| Compound | Symmetry | Functional | Result |
|---|---|---|---|
| SiGe | R-3m | PBE | volume of the unit cell (hexagonal axes, 12 atoms) 265.1 Å³; volume per atom 22.09 Å³ |
| BaCN2 | Pnma | r2SCAN+rVV10 | volume of the unit cell 307.5 Å³; number of atoms in the cell 16; volume per atom 19.22 Å³ |
| CaZr2SeO8 | Cmmm | MACE-MPA-0 (machine-learned potential) | volume of the unit cell 303.9 Å³; number of formula units Z 2 |
| AuCu3 | I4/mmm | BEEF-vdW | volume of the unit cell 111.6 Å³; number of formula units Z 2; volume per atom 13.95 Å³ |
| Na4Cu2O3 | Cmcm | r2SCAN+U | volume of the unit cell (Z = 4) 481.3 Å³ |
| CuPd5AuSn | Amm2 | HSE06 | volume of the unit cell 248.5 Å³; number of formula units Z 2 |
| WMo2Se2Te4 | P-6m2 | rVV10 | volume of the unit cell (Z = 1) 228.9 Å³; volume per atom 25.43 Å³ |
| SrScF5 | Immm | HSE06 | volume of the unit cell 247.9 Å³; number of atoms in the cell 14; volume per atom 17.71 Å³ |
| Sc3Te4 | R3m | r2SCAN+rVV10 | volume of the unit cell (hexagonal axes, Z = 3) 603.3 Å³ |
| TiFeSb | P4/nmm | r2SCAN+rVV10 | volume of the unit cell (Z = 2) 104.8 Å³ |
| HfZrCu | P4/mmm | LDA | volume of the unit cell 107.1 Å³; number of formula units Z 2 |
| ZrNbN2 | P-6m2 | PET-OMat-S (machine-learned potential) | volume of the unit cell 45.82 Å³; number of atoms in the cell 4; volume per atom 11.46 Å³ |
| wurtzite GaP | P63mc | CHGNet 0.3.0 (machine-learned potential) | volume of the unit cell (4 atoms) 83.28 Å³ |
| Mg3HfZr5N3 | Cm | HISS | volume of the unit cell 424.9 Å³; number of atoms in the cell 24 |
| Ba3ZrTi2S9 | P4mm | SevenNet-l3i5 (machine-learned potential) | volume of the unit cell 357.6 Å³; number of atoms in the cell 15 |
| ZrBiSe | C2/m | LDA | volume of the unit cell (12 atoms) 283.3 Å³ |
| Mn4CoTe6 | R-3 | PBEsol | volume of the unit cell (hexagonal axes) 667.8 Å³; number of atoms in the cell 33; volume per atom 20.24 Å³ |
| In2Se | Cmcm | r2SCAN+SOC | volume of the unit cell 320.9 Å³; number of formula units Z 4 |
| Y6ZnAg | I4/mmm | HSE06 | volume of the unit cell 465.1 Å³; number of atoms in the cell 16 |
| Ba4Ta2WMoO12 | I41/amd | r2SCAN | volume of the unit cell (80 atoms) 1098 Å³ |
| MgZn4O5 | I-4m2 | rigid-ion Morse (force field) | volume of the unit cell 234.9 Å³; number of formula units Z 2 |
| La2Ni2AsSb | Amm2 | vdW-DF2 | volume of the unit cell 292.1 Å³; number of formula units Z 2 |
| Pb2CdS3 | Immm | SG4 | volume of the unit cell 282.7 Å³; number of formula units Z 2; volume per atom 23.56 Å³ |
| Nb3Pd | Cmmm | HSE06 | volume of the unit cell (Z = 2) 135.3 Å³ |